According to MACE-MPA-0 (machine-learned potential), BeTeO4 (I-4) has a conventional cell volume of 177.6 Å³ and a number of formula units Z of 2.